Calculated properties

We ran DFT (r2SCAN) on Sc4CBi2N (P-3m1) and found that its stiffness matrix element C11 is 194 GPa, its stiffness matrix element C12 is 77.3 GPa, its stiffness matrix element C13 is 49.1 GPa, its stiffness matrix element C33 is 176 GPa, its stiffness matrix element C44 is 41.5 GPa and its stiffness matrix element C14 is -1.2 GPa.
We ran r²SCAN+rVV10 on Li2TlGaSe4 (I-4) and found that its stiffness matrix element C11 is 48.0 GPa, its stiffness matrix element C12 is 27.2 GPa, its stiffness matrix element C13 is 32.4 GPa, its stiffness matrix element C33 is 52.1 GPa, its stiffness matrix element C44 is 23.4 GPa and its stiffness matrix element C66 is 19.1 GPa.